## magnesium cyanamide (MgCN2) (space group R-3m, rhombohedral), uniaxially strained by +1% along [0001]
PBEsol results
total energy per atom referenced to zero strain: 1.159 meV per atom
uniaxial stress (+ tensile, − compressive): 3.499 GPa

## SrMg6Al2 (space group P4/mmm), +1.5% biaxial strain in the (001) plane, other dimensions held
r2SCAN results
total energy per atom referenced to zero strain: 3.107 meV per atom
mean biaxial stress (tension positive): 1.282 GPa

## ordered Cd0.25Zn0.75Se0.75Te0.25 (space group Cm, monoclinic), uniaxially strained by -3% along [001]
PBEsol results
total energy per atom referenced to zero strain: 4.080 meV per atom
uniaxial stress (+ tensile, − compressive): -1.698 GPa

## Ba2BiNbO6 (space group C2/m), -0.8% uniaxial strain along [001]
MACE-MPA-0+D3(BJ) (machine-learned potential) results
total energy per atom referenced to zero strain: 0.478 meV per atom
uniaxial stress (+ tensile, − compressive): -1.184 GPa

## titanium cobalt germanide TiCoGe (space group P-62m, hexagonal), uniaxially strained by -1.2% along [11-20]
PET-OMat-S (machine-learned potential) results
total energy per atom referenced to zero strain: 1.188 meV per atom
uniaxial stress (+ tensile, − compressive): -2.248 GPa

## kesterite CZTSe (space group I-4, tetragonal), uniaxially strained by -2% along [001]
r2SCAN results
total energy per atom referenced to zero strain: 1.295 meV per atom
uniaxial stress (+ tensile, − compressive): -0.882 GPa

## ordered Ga0.875Al0.125S (space group P3m1, trigonal), uniaxially strained by +1% along [11-20]
BEEF-vdW results
total energy per atom referenced to zero strain: 0.563 meV per atom
uniaxial stress (+ tensile, − compressive): 0.922 GPa

## ordered InP0.5As0.25Sb0.25 (space group P3m1, trigonal), -2% (0001) biaxial strain
LDA results
total energy per atom referenced to zero strain: 8.873 meV per atom
mean biaxial stress (tension positive): -2.601 GPa